Calculated properties

Q: What does Boltzmann equation in r2SCAN give for Cu2SiTe3 [Cc]?
A: The max-to-min anisotropy ratio of the phonon thermal conductivity at room temperature from r²SCAN BTE calculations is 1.06, the lowest principal lattice thermal conductivity at room temperature from the phonon Boltzmann equation with r2SCAN force constants is 6.12 W/m-K, the mean relative spectral width of the phonon modes at room temperature from Boltzmann transport theory at the r²SCAN level is 1.30 % and the average lattice thermal conductivity at room temperature from the Boltzmann transport equation with r2SCAN is 6.25 W/m-K.

Q: What does r2SCAN give for the (01-2) surface plane of Mn3O5 (manganese oxide) [P-1] (outermost layer O, subsurface O and O)?
A: The γ_surf is 0.74 J m-2.

Task: estimate the MEAM (force field) result for CrCo4 [I4/m] (remark: without LO-TO splitting).
Answer: ω_max(Γ) 246 cm-1

Q: What does r2SCAN give for the Ca-Pd-In compound CaPd4In6 [I-42m]?
A: The elastic modulus c11 is 131 GPa, the elastic modulus c12 is 57.0 GPa, the elastic modulus c13 is 62.7 GPa, the elastic modulus c33 is 145 GPa, the elastic modulus c44 is 28.0 GPa and the elastic modulus c66 is 22.0 GPa.

Q: What does r2SCAN give for LaZnSbO [P4/nmm]?
A: The electron occupation of the 5s subshell per antimony atom is 1.7, the centre of gravity of the occupied Sb 5s states with respect to the top of the valence band is -9.54 eV, the electron occupation of the 5p subshell per antimony atom is 4.4, the centre of gravity of the occupied Sb 5p states with respect to the top of the valence band is -2.70 eV, the electron occupation of the 2p subshell per oxygen atom is 4.7 and the centre of gravity of the occupied O 2p states with respect to the top of the valence band is -4.34 eV.

Task: estimate the PBEsol+DMFT result for RbCrSnSe4 (rubidium chromium tin selenide) [Pm].
Answer: max. long-lived d moment (PM state) 3.243 μ_B and maximum instantaneous local moment of a d shell 3.451 μ_B

Q: What does r2SCAN give for RaSrN4 (radium strontium nitride) [C2]?
A: The electron occupation of the 2p subshell per nitrogen atom is 3.6 and the mean energy of the filled nitrogen 2p states measured from the Fermi level is -5.62 eV.

Task: estimate the r2SCAN result for the Mn-Mo-Pt-Ni compound Mn2Mo3Pt2Ni3 [P4/mmm] (+2% biaxial strain in the (110) plane) (remark: doubtful: the cells may be in different spin or electronic states, so their differences needn't come from the stated change).
Answer: total magnetic moment per atom 0.80 Bohr magnetons per atom

Q: What does r2SCAN shifted to the HSE06 gap give for Na3Y2InO6 (sodium yttrium indium oxide) [C2/m]?
A: The index of refraction at 589 nm for light polarized perpendicular to the ab-plane is 1.80, the refractive index n along [100] at λ = 589 nm is 1.89 and the RI at 589 nm (along b) is 1.89.

Q: What does r2SCAN give for a neutral O vacancy in SrRuO4 [I41/a] (O-rich)?
A: The formation energy of the unrelaxed defect is 3.01 eV and the change in total magnetic moment is 0.0 μ_B.

Task: estimate the PBEsol + SOC result for Zr5CSb3 [P63/mcm].
Answer: transition temperature Tc calculated with μ* set to 0.10 4.6 K and transition temperature Tc calculated with μ* set to 0.16 2.0 K

Q: What does PBEsol+D3 give for C18H12N4 [P-1] (at 1 GPa)?
A: The me* is 0.99 m₀.

Q: What does DD-RSH-CAM give for Al in an interstitial position in ceria (CeO2)?
A: The ZPL position for hole capture by a center of charge +2 is 3.25 eV, the relaxation energy for hole capture in charge state +2 is 1.08 eV, the avg. phonon energy (h⁺ capture at q = +2) is 65 meV, the lower-bound estimate of the Huang–Rhys parameter S for hole trapping in charge state +2 is 16.7, the ΔEb (classical, nonradiative hole capture, q = +2) is 1.09 eV and the emission peak energy for radiative hole capture in charge state +2 is 2.17 eV.

Task: estimate the HSE06 + SOC result for luzonite (Cu3AsS4).
Answer: intrinsic Seebeck coefficient along the a axis at 600 K -96 μV K⁻¹, intrinsic Seebeck coefficient along the a axis at 900 K -34 μV K⁻¹, intrinsic Seebeck coefficient along the c axis at 600 K 197 μV K⁻¹ and intrinsic Seebeck coefficient along the c axis at 900 K 239 μV K⁻¹

Task: estimate the r2SCAN result for CrAu6Zn [P4/mmm].
Answer: ρλ along the worst axis 14.3 ×10⁻¹⁶ Ω m²

Task: estimate the r2SCAN result for AgMgAlF6 (silver magnesium aluminum fluoride) [P-31c].
Answer: electron occupation of the 4d subshell per silver atom 10, centre of gravity of the occupied Ag 4d states with respect to the top of the valence band -0.53 eV, electron occupation of the 3p subshell per aluminum atom 0.5, centre of gravity of the occupied Al 3p states with respect to the top of the valence band -5.69 eV, electron occupation of the 2p subshell per fluorine atom 5.7 and centre of gravity of the occupied F 2p states with respect to the top of the valence band -4.45 eV

Task: estimate the r2SCAN result for LiPd2O4 (lithium palladium oxide) [Imma].
Answer: hull distance 37 meV atom⁻¹, cohesive energy Ec 3.90 eV per atom and density ρ 5.90 g/cc

Q: What does HSE06 give for high-temperature Ba3Y(BO3)3?
A: The computed minimum direct band gap is 6.50 eV and the computed band-gap energy (incl. SOC) is 6.45 eV.

Task: estimate the HSE06 result for a Pt–Na defect pair (Pt_Si–Na_i) in diamond cubic Si (remark: another spin is within 0.1 eV).
Answer: total magnetisation (charge state +1) 0 μ_B, total magnetisation (charge state 0) 1 μ_B and total magnetisation (charge state -1) 0 μ_B

Task: estimate the r2SCAN+U result for Mn2UNpO8 [Cmmm].
Answer: b-axis hole mass mh,b 0.51 m₀, m*h,∥c 1.1 m₀ and a-axis hole mass mh,a 1.8 m₀

Task: estimate the HSE06 + SOC result for electrons as charge carriers in Sr3(BO3)As [P6_3/mmc].
Answer: thermoelectric power at 900 K and a carrier density of 1e+18 cm⁻³ -519 μV K⁻¹, thermoelectric power at 900 K and a carrier density of 1e+19 cm⁻³ -328 μV K⁻¹, thermoelectric power at 900 K and a carrier density of 1e+20 cm⁻³ -182 μV K⁻¹ and thermoelectric power at 900 K and a carrier density of 1e+21 cm⁻³ -116 μV K⁻¹

Q: What does r2SCAN give for the Y-Cu-Zn compound Y4CuZn3 [P4/mmm]?
A: The V/N is 22.2 Å^3/atom.

Q: What does r2SCAN+D3(BJ)-ATM give for neutral H in an interstitial position in Mg-Y-Sn compound MgY2Sn9 [P4/mmm] (24-atom cell, from the pure elements)?
A: The formation energy is 0.70 eV.

Task: estimate the HSE06 result for CeSbN [P4/nmm].
Answer: computed band-gap energy (incl. SOC) 0.00 eV

Task: estimate the r2SCAN+rVV10 result for ThBiSb (thorium bismuth antimonide) [P4/nmm].
Answer: V/N 30.7 Å^3/atom

Q: What does HSE06 give for an Al–vacancy defect pair (Al_Ga–V_In) in InGaZnO4 (indium gallium zinc oxide) [P2/m] (an ordered alloy) (remark: the host may rearrange around Al_Ga–v_In(0); Al_Ga–v_In can rearrange into a lower defect)?
A: The metastable transition level ε(0/1-) measured from the VBM is 1.53 eV and the metastable transition level ε(0/1-) measured down from the CBM is 1.45 eV.

Q: What does r2SCAN give for the (010) surface plane of Co2SiP [P2_1/c] (no spin)?
A: The vacuum work function is 4.88 eV.

Task: estimate the HSE06 result for SnGe2TeSe2 [Cmc2_1].
Answer: computed minimum direct band gap 0.86 eV, computed band-gap energy (incl. SOC) 0.68 eV and computed Eg^dir (with SOC) 0.71 eV

Task: estimate the r2SCAN with HSE06 band edges result for N on the O site in La2MgNiO6 (lanthanum magnesium nickel oxide) [R-3].
Answer: unpaired electron count at charge +2 1, unpaired electron count at charge 0 1 and unpaired electron count at charge -1 0.00

Task: estimate the r2SCAN + SOC result for the V-Fe-Al compound V3Fe3Al2 [R3m].
Answer: magnetocrystalline anisotropy coefficient -0.011 MJ/m³, E_MAE -0.0023 meV per magnetic atom and spin magnetization 0.36 T

Q: What does r2SCAN give for RhRuTe4 [P21/c]?
A: The real part ε1 of the complex permittivity for 633 nm light is 20 and the dielectric loss factor ε″ at 633 nm wavelength is 17.

Q: What does HSE06 give for a Mg–S defect pair (Mg_Al–S_N) in wurtzite AlN?
A: The complex binding energy for EF at the VBM (positive if bound) is 0.35 eV, the complex binding energy for EF at midgap (positive if bound) is 0.74 eV, the complex binding energy for EF at the CBM (positive if bound) is 0.44 eV and the complex binding energy for neutral pair from neutral constituents (positive if bound) is 5.36 eV.